Computed values

| Compound | Method | Result |
|---|---|---|
| Fm-3m Cu(111) on P3121 GaPO4(0001) | r2SCAN+rVV10 | minimum distance across the interface d_min 1.97 angstrom; interfacial dipole -1.41 eV |
| YSi2(10-10) (P6/mmm)/Ag2ZnSnS4(110) (I-42m) interface | r2SCAN+rVV10 | minimum distance across the interface d_min 2.21 angstrom; interfacial dipole -1.03 eV |
| Ti(0001) (P63/mmc)/BiOCl(001) (P4/nmm) interface, lattice match 2 | r2SCAN+rVV10 | minimum distance across the interface d_min 2.41 angstrom; interfacial dipole -0.0171 eV |
| TiN(100) (Fm-3m)/Sr3As4(010) (Fdd2) interface | r2SCAN+rVV10 | minimum distance across the interface d_min 2.75 angstrom; interfacial dipole 0.10 eV |
| InSb(100) (F-43m)/ZnSnSb2(100) (I-42d) interface, lattice match 3 | r2SCAN+rVV10 | closest atomic contact across the interface 2.64 angstrom |
| Fm-3m TiC(100) on Fm-3m SrS(100) | r2SCAN+rVV10 | minimum distance across the interface d_min 2.82 angstrom; interfacial dipole 1.06 eV |
| Pt(100) (Fm-3m)/ZnAl2O4(100) (Fd-3m) interface, lattice match 4 | r2SCAN+rVV10 | minimum distance across the interface d_min 2.08 angstrom; interfacial dipole 1.12 eV |
| Ru(0001) (P63/mmc)/CdSnP2(110) (I-42d) interface | r2SCAN+rVV10 | minimum distance across the interface d_min 2.26 angstrom; interfacial dipole 0.53 eV |
| Na(110) (Im-3m)/MoS2(0001) (P63/mmc) interface | r2SCAN+rVV10 | minimum distance across the interface d_min 2.72 angstrom; interfacial dipole -1.75 eV |
| SrNbO3(010) (Pnma)/SrHfO3(010) (Pnma) interface | r2SCAN+rVV10 | minimum distance across the interface d_min 2.04 angstrom; interfacial dipole 1.49 eV |
| SiO2(100) (I-42d)/TiNiSn(110) (F-43m) interface | r2SCAN+rVV10 | minimum distance across the interface d_min 1.85 angstrom |
| TaN(11-20) (P-62m)/ErAs(100) (Fm-3m) interface | r2SCAN+rVV10 | minimum distance across the interface d_min 2.47 angstrom |
| ZrGe(110) (Pnma)/Si(100) (Fd-3m) interface | r2SCAN+rVV10 | minimum distance across the interface d_min 2.37 angstrom; interfacial dipole -0.975 eV |
| I-42d MgGeAs2(001) on F-43m InP(100) | r2SCAN+rVV10 | minimum distance across the interface d_min 2.35 angstrom; interfacial dipole -0.853 eV |
| TiRu(100) (Pm-3m)/K2PtCl6(100) (Fm-3m) interface | r2SCAN+rVV10 | minimum distance across the interface d_min 2.35 angstrom; interfacial dipole 0.0835 eV |
| Ca(100) (Fm-3m)/CaHI(001) (P4/nmm) interface | r2SCAN+rVV10 | minimum distance across the interface d_min 3.64 angstrom; interfacial dipole -0.07 eV |
| FePt(101) (P4/mmm)/MoS2(0001) (P63/mmc) interface | r2SCAN+rVV10 | minimum distance across the interface d_min 2.36 angstrom; interfacial dipole 0.08 eV |
| ZrC(100) (Fm-3m)/HfSe3(001) (P21/m) interface | r2SCAN+rVV10 | minimum distance across the interface d_min 3.00 angstrom; interfacial dipole -1.20 eV |
| Cu(100) (Fm-3m)/BaCu2O2(001) (I41/amd) interface | r2SCAN+rVV10 | minimum distance across the interface d_min 2.06 angstrom; interfacial dipole 2.00 eV |
| Lu(10-10) (P63/mmc)/AlInP2(100) (P-4m2) [zincblende (110)] interface | r2SCAN+rVV10 | minimum distance across the interface d_min 2.64 angstrom; interfacial dipole -0.84 eV |
| Fm-3m Al(111) on I4/mmm Ca4Bi2O(001) | r2SCAN+rVV10 | minimum distance across the interface d_min 2.93 angstrom; interfacial dipole 0.747 eV |
| NdTe(100) (Fm-3m)/LaBO3(101) (Pnma) interface | r2SCAN+rVV10 | minimum distance across the interface d_min 2.36 angstrom; interfacial dipole 1.50 eV |
| Re(0001) (P63/mmc)/Bi2Se3(0001) (R-3m) interface | r2SCAN+rVV10 | minimum distance across the interface d_min 2.51 angstrom; interfacial dipole 0.40 eV |
| Cu2O(110) (Pn-3m)/ZnS(110) (F-43m) interface | r2SCAN+rVV10 | minimum distance across the interface d_min 2.00 angstrom |
| YSe(100) (Fm-3m)/Te(10-10) (P3121) interface | r2SCAN+rVV10 | minimum distance across the interface d_min 2.93 angstrom; interfacial dipole -1.68 eV |
| MnPt(110) (P4/mmm)/CdS(10-10) (P63mc) interface | r2SCAN+rVV10 | minimum distance across the interface d_min 2.36 angstrom; interfacial dipole -0.35 eV |
| Ni2Si(101) (Pnma)/Bi2Te2S(0001) (R-3m) interface | r2SCAN+rVV10 | minimum distance across the interface d_min 2.42 angstrom |
| TiAl(001) (P4/mmm)/FeSe2(101) (Pnnm) interface | r2SCAN+rVV10 | minimum distance across the interface d_min 2.39 angstrom; interfacial dipole 0.0860 eV |
| YGe(001) (Cmcm)/Ge2Sb2Te5(0001) (P-3m1) interface | r2SCAN+rVV10 | minimum distance across the interface d_min 2.73 angstrom; interfacial dipole -1.11 eV |
| Pn-3m SiC2N4(111) on Fm-3m Rb2Se(111) | r2SCAN+rVV10 | minimum distance across the interface d_min 2.21 angstrom |
| P63/m Ti3Se4(10-10) on Fm-3m AgBr(110) | r2SCAN+rVV10 | minimum distance across the interface d_min 2.59 angstrom; interfacial dipole -1.25 eV |
| P4/mbm YB4(100) on P42/mbc PdSe(100) | r2SCAN+rVV10 | minimum distance across the interface d_min 2.00 angstrom; interfacial dipole -1.32 eV |